{"formula": "ordered K1.25Li0.75O", "sg": "P-43m", "xc": "r²SCAN", "cell volume V (12 atoms) [Å³]": 210.7, "volume per atom [Å³]": 17.56}
{"formula": "Ni2Ge3", "sg": "P-3m1", "xc": "WC", "remark": "doubtful: it relaxed to a cell whose proportions differ from the given one's by over 8%", "cell volume V [Å³]": 72.62, "number of atoms in the cell": 5}
{"formula": "ZnAlSbTe", "sg": "R3m", "xc": "r²SCAN", "cell volume V (hexagonal axes) [Å³]": 348.4, "number of atoms in the cell": 12}
{"formula": "NaLaBi2O6", "sg": "R3", "xc": "SevenNet-0 (machine-learned potential)", "cell volume V (hexagonal axes, Z = 3) [Å³]": 479.3}
{"formula": "Al3InP2Sb2", "sg": "Cm", "xc": "HSE06", "cell volume V [Å³]": 412.3, "number of formula units Z": 2}
{"formula": "AlSiSe3", "sg": "P-31m", "xc": "r2SCAN+rVV10", "cell volume V (Z = 2) [Å³]": 228.0}
{"formula": "2H-WTe2", "xc": "LDA", "cell volume V [Å³]": 145.7, "number of atoms in the cell": 6}
{"formula": "MgV4AlC2", "sg": "P-6m2", "xc": "vdW-DF-C09", "cell volume V [Å³]": 99.55, "number of formula units Z": 1}
{"formula": "Fr2CeAgI6", "sg": "Fm-3m", "xc": "r2SCAN+U", "cell volume V (Z = 4) [Å³]": 1868}
{"formula": "LaYCoIn", "sg": "Cmc2_1", "xc": "PET-OMat-S (machine-learned potential)", "cell volume V [Å³]": 410.5, "number of formula units Z": 4}
{"formula": "Al5S8", "sg": "F-43m", "xc": "SevenNet-0 (machine-learned potential)", "cell volume V [Å³]": 981.6, "number of formula units Z": 4}
{"formula": "wurtzite BeSe", "xc": "r2SCAN+rVV10", "cell volume V [Å³]": 68.68, "number of formula units Z": 2}
{"formula": "proustite Ag3AsS3", "xc": "PBE", "cell volume V (hexagonal axes, Z = 6) [Å³]": 956.7}
{"formula": "TaTiN", "sg": "P4/nmm", "xc": "MACE-MPA-0 (machine-learned potential)", "cell volume V [Å³]": 76.39, "number of formula units Z": 2, "volume per atom [Å³]": 12.73}
{"formula": "ZrNbGe2Sb2", "sg": "P4mm", "xc": "HSE12", "cell volume V [Å³]": 118.2, "number of formula units Z": 1}
{"formula": "TaVB4", "sg": "Immm", "xc": "PBEsol", "cell volume V [Å³]": 101.1, "number of atoms in the cell": 12}